Calculated properties

Hg3ZnSe4 (space group I-42m) by PET-OMat-S (machine-learned potential) -> unit cell volume 461.5 Å³, number of formula units Z 2
trigonal Hg2STe (space group P3m1, #156) by PBEsol -> unit cell volume (8 atoms) 239.0 Å³, volume per atom 29.87 Å³
orthorhombic FeCsBP3O11 (space group Pnma, #62) by r2SCAN+U -> cell volume (68 atoms) 938.4 Å³
orthorhombic InZr3S (space group Cmcm, #63) by r2SCAN+rVV10 -> cell volume V (20 atoms) 418.8 Å³
rhombohedral ZnPtOSe (space group R3m, #160) by optB86b-vdW -> volume of the unit cell (hexagonal axes) 183.6 Å³, number of atoms in the cell 12
orthorhombic aluminum monoselenide (AlSe) (space group Immm, #71) by PBEsol -> unit cell volume (Z = 2) 78.80 Å³
orthorhombic Hg2ZnMgSeTe3 (space group Pmm2, #25) by rev-vdW-DF2 -> volume of the conventional unit cell (8 atoms) 255.2 Å³, volume per atom 31.90 Å³
trigonal Al2Ir3Mn (space group P-3m1, #164) by PBEsol -> volume of the unit cell (6 atoms) 80.41 Å³
Ti5Si3 (space group P63/mcm) by PBE -> unit cell volume 247.8 Å³, number of atoms in the cell 16, volume per atom 15.49 Å³
LaCuBi2 (space group P4/nmm) by r2SCAN+rVV10 -> cell volume V (8 atoms) 211.0 Å³, volume per atom 26.37 Å³
tetragonal Zn2GeSiSb4 (space group I-42m, #121) by HSE06 -> volume of the conventional unit cell (16 atoms) 449.3 Å³
orthorhombic AlWTi (space group Cmcm, #63) by r²SCAN -> unit-cell volume 187.8 Å³, number of formula units Z 4, volume per atom 15.65 Å³